hybrid DFT (HSE06) predicts that KUSiO$_5$ (C2/c) has a computed energy gap of 3.9 eV. DFT (r2SCAN) gives SrPdP$_6$ (C2/m) an energy above the convex hull of 120 meV per atom, a cohesive energy of the solid of 3.74 eV per atom and a density ρ of 3.64 g cm⁻³. DFT (r2SCAN) gives Sc$_4$CuAg$_3$ (P4/mmm) an average volume of scandium atoms by Bader partitioning of 12.0 Å³, an average volume of copper atoms by Bader partitioning of 23.6 Å³ and an average volume of silver atoms by Bader partitioning of 27.2 Å³. DFT (r2SCAN) predicts that KAlH$_3$ (Imm2) has a nearest-neighbour bond length d(Al–H) of 1.64 angstrom and a nearest-neighbour bond length d(K–H) of 2.64 angstrom. DFT (r2SCAN) predicts that La2Zn5Ga3 (Ibam) has a D(E$_F$) of 0.28 per eV per atom. DFT (r2SCAN) gives B31 MnP a ρ × λ (worst axis) of 22.1 ×10⁻¹⁶ Ω m². GAM gives Ga$_4$N$_3$Sb (Pm) an atomic volume of 17 Å3/atom. SevenNet-0 (machine-learned potential) gives WCo5 (Cmmm) an atomic volume of 11 Å3/atom. r²SCAN+rVV10 with HSE06 band edges gives N on S's site in BaTeS3 (Pnma) (site 8d at 0.12 0.51 0.84, in the growth that favours it most) a formation energy (E$_F$ = E$_g$/2) of 3.49 eV. DFT (r2SCAN) gives BaMg$_5$Si$_3$ (Cmcm) an interband absorption edge of 0.50 eV, an absorptance averaged over the solar spectrum in the opaque limit of 49 %, a luminous transmittance T$_{lum}$ for a 10 nm thin film of 16 %, a hyperbolic bandwidth of 0.00 eV and an average interband dielectric loss factor ε″ over the 800–2500 nm band of 6.8. DFT (r2SCAN) predicts that CaPt$_4$In$_6$ (P$\bar{6}$m2) has an E$_{form}$ of -0.7 eV per atom. DFT (r2SCAN) gives Zr2CoNi6 (C2/m) an E$_{form}$ of -0.4 eV per atom. BLYP predicts that Ti$_3$Ag (Pm$\bar{3}$m) has an E$_{form}$ of 0.1 eV per atom. DFT (r2SCAN) gives Sc$_2$RhCu (Fm$\bar{3}$m) (remark: metallic, and in good metals electrons carry most of the heat) a K/G of 2.84, a longitudinal elastic wave velocity (v$_l$) of 5.29 km/s, a transverse elastic wave velocity v$_t$ of 2.59 km/s, a v$_m$ of 2.91 km/s, a Debye temperature (Θ$_D$) of 338 K and a glass limit of κ$_{lat}$ of 0.89 W/mK. DFT (r2SCAN) gives CaTi2Pd9 (P4/mmm) an E$_{form}$ of -0.6 eV per atom. optB88-vdW gives Ni$_2$CuIn$_2$ (P$\bar{3}$m1) ((0001) plane strained biaxially by -1.5%) an electronic DOS in a window of about ±0.2 eV centered on the Fermi energy of 0.568 states/eV per atom. rSCAN gives YNi$_4$Ge (Cmmm) (remark: doubtful: it includes the strain energy of another functional's geometry) an E$_{form}$ of -0.5 eV per atom. DFT (r2SCAN) gives TiNbAl$_2$ (P4/mmm) an ε$_2$ at 0.5 eV excluding the intraband (Drude) term of 46, an ε$_2$ at 0.75 eV excluding the intraband (Drude) term of 47, an ε$_2$ at 1 eV excluding the intraband (Drude) term of 33, an ε$_2$ at 1.25 eV excluding the intraband (Drude) term of 27, an ε$_2$ at 1.5 eV excluding the intraband (Drude) term of 22 and an ε$_2$ at 2 eV excluding the intraband (Drude) term of 15. r²SCAN+rVV10 gives Fr$_2$Ag$_2$ZrSe$_4$ (C222) an atomic volume of 32 Å3/atom. HSE06 + SOC gives n-type carriers in tetragonal MgF$_2$ a peak relaxation-time-normalized power factor at room temperature of 3.1 ×10¹⁰ W/(m K² s), a peak relaxation-time-normalized power factor at 600 K of 8.6 ×10¹⁰ W/(m K² s) and a peak relaxation-time-normalized power factor at 900 K of 16 ×10¹⁰ W/(m K² s). DFT (r2SCAN) gives holes trapped by the film itself in amorphous Nb2O5 (mean over sites) (remark: the same calculation in HSE06 failed its lab check; a learned potential made the glass) a (2+/+) double donor level above the valence band of 1.17 eV, a (+/0) donor level above the valence band of 0.45 eV and a (2+/0) transition level above the valence band of 0.81 eV. DFT (r2SCAN) gives SmYO$_2$(O$_2$) (Cm) a nearest-neighbour O–O distance of 1.49 angstrom, a nearest-neighbour bond length d(Y–O) of 2.26 angstrom and a nearest-neighbour bond length d(Sm–O) of 2.29 angstrom. r²SCAN + SOC gives n-type carriers in Bi$_3$SbTe$_6$ (P2$_1$/m) (remark: The undoped crystal's own electrons and holes change the coefficient by 10 μV/K or more up to 10¹⁹ per cm³ at 600 K and up to 10²⁰ at 900 K, and the second set's often at heavier doping and lower temperature too. Those values hang on the gap, and on giving electrons and holes the same relaxation time. r2SCAN usually makes a gap too narrow. HSE06 gives these bands a gap of 0.48 eV) a peak relaxation-time-normalized power factor at room temperature of 8.6 ×10¹⁰ W/(m K² s), a peak relaxation-time-normalized power factor at 600 K of 12 ×10¹⁰ W/(m K² s) and a peak relaxation-time-normalized power factor at 900 K of 14 ×10¹⁰ W/(m K² s). MS2 gives Pb3HgSTe3 (R3m) (remark: doubtful: it includes the strain energy of another functional's geometry) an E$_{form}$ of -0.3 eV per atom.